With r²SCAN, we obtain for Mn2U (space group No. 227) a net magnetization of 1.0 μB/atom.

With r2SCAN+rVV10, we obtain for Cl4F2K2Pu (space group No. 12) a net magnetization of 0.4 μB/atom.

Calculations on perovskite-type BEuRh3 with r²SCAN yield a net magnetization of 1.1 μB/atom.

Calculations on B2BaS (space group No. 123) with r²SCAN yield a net magnetization of 0.0 μB/atom.

With r2SCAN+U+rVV10, we obtain for CoSeO4·5H2O (space group No. 2) a net magnetization of 0.1 μB/atom.

Calculations on F32GeMg3Zn12 (space group No. 5) with r2SCAN+rVV10 yield a net magnetization of 0.0 μB/atom.

With r²SCAN, we obtain for YSc2Te (space group Pnma) (remark: the magnetic order is undecided) a net magnetization of 0.1 μB/atom.

Calculations on WCo6Al5 (space group Cmmm) with r²SCAN yield a net magnetization of 0.0 μB/atom.

Calculations on Ba5SiB2N6 (space group Imm2) with r2SCAN+rVV10 yield a net magnetization of 0.0 μB/atom.

With r²SCAN, we obtain for Cu6GaO8 (space group No. 225) a net magnetization of 0.1 μB/atom.

With r²SCAN, we obtain for a (10-10) slab of Al6FeGa2 (approximately 12 Å thick, indexed in the ordered unit cell, with Zr on the outermost Al sites) a net magnetization of 0.1 μB/atom.

With r2SCAN+U, we obtain for CaAgMnCl6 (space group P-31c) a net magnetization of 0.4 μB/atom.